Calculated properties

Formula & Space group & Functional & Elastic stiffness C11 [GPa] & Elastic stiffness C12 [GPa] & Elastic stiffness C13 [GPa] & Elastic stiffness C33 [GPa] & Elastic stiffness C44 [GPa] & Elastic stiffness C66 [GPa] \\
\hline
Sc5PtAg4 & P4/mmm & r2SCAN & 134 & 82.6 & 81.0 & 127 & 47.5 & 45.2 \\